Simulation summary

DFT (r2SCAN) gives BaMg$_3$Zn$_2$ (C2/m) a DOS at E$_F$ of 0.61 per eV per atom.